PET-OMat-S+D3(BJ) (machine-learned potential) predicts that SiSe2 in P3121, trigonal has a cell volume V (Z = 3) of 220.7 Å³ and a volume per atom of 24.52 Å³. r²SCAN+rVV10 gives cubic ZrW2O8 in P213, cubic a volume of the unit cell of 774.8 Å³, a number of formula units Z of 4 and a volume per atom of 17.61 Å³. r²SCAN gives thiospinel NiRh2S4 a unit cell volume (Z = 8) of 903.3 Å³ and a volume per atom of 16.13 Å³. GGA-PBE predicts that Ag2B in P42/mnm, tetragonal has a cell volume (6 atoms) of 94.65 Å³. r²SCAN predicts that Ba2Sr6Pt in Fm-3m, cubic has a unit cell volume of 1893 Å³ and a number of formula units Z of 4. HSE gives Al2B2PAs3 in Cm, monoclinic a unit-cell volume (16 atoms) of 277.7 Å³. r²SCAN gives LaHg2 in P6/mmm a conventional cell volume (Z = 1) of 79.56 Å³. GGA-PBEsol gives Mg4H7F in Amm2, orthorhombic a unit cell volume (Z = 2) of 244.1 Å³.